Calculated properties

Within PBEsol+U, KLi4CuO2Se [P4/mmm] is found to have a CBM effective mass of 0.72 m₀. C$_6$H$_8$CuN$_6$O$_8$ [P2$_1$/c, #14] was studied in r²SCAN+rVV10, where its CBM effective mass equals 38.00 m₀. N (elemental nitrogen) [P6$_3$/mmc, #194] (biaxially strained by -2% in the (0001) plane) was studied in PBEsol+D3, where its CBM effective mass equals 1.70 m₀. LuY7O12 [I212121] was studied in DFT (r2SCAN), where its CBM effective mass equals 0.56 m₀. Within DFT (r2SCAN), CsGaF4 [P4/mmm] is found to have a CBM effective mass of 0.53 m₀. Within HLE16, Cd$_2$HgS$_2$Te [Imm2, #44] is found to have a CBM effective mass of 0.16 m₀. Within HSE06+D3, CH$_4$N$_2$Te [P2$_1$2$_1$2, #18] (under an applied pressure of 0.5 GPa) (remark: doubtful) is found to have a CBM effective mass of 1.42 m₀. Within rev-vdW-DF2, Al$_3$In$_2$P$_4$Sb [P1, #1] (remark: doubtful) is found to have a CBM effective mass of 0.34 m₀. Within DFT (r2SCAN), ScZr2NbO8 [I-4] is found to have a CBM effective mass of 1.75 m₀. Within DFT (r2SCAN), RbCrTe2O8 [P-3] is found to have a CBM effective mass of 0.61 m₀. C$_8$H$_{17}$B$_{10}$NO [P2$_1$, #4] was studied in r²SCAN+rVV10, where its CBM effective mass equals 9.50 m₀. Rb$_2$SBr$_4$ [I4/mmm, #139] was studied in r²SCAN+SOC, where its CBM effective mass equals 0.72 m₀. Within r²SCAN+U, CrMoO$_3$ [R$\bar{3}$, #148] is found to have a CBM effective mass of 4.20 m₀. FrIF2 [R-3m] was studied in DFT (r2SCAN), where its CBM effective mass equals 0.86 m₀. Within DFT (r2SCAN), Cu$_2$HgHfS$_3$Se [Cm, #8] is found to have a CBM effective mass of 0.51 m₀. Within SCAN+rVV10, CsZnAs [P63/mmc] (remark: doubtful) is found to have a CBM effective mass of 0.07 m₀.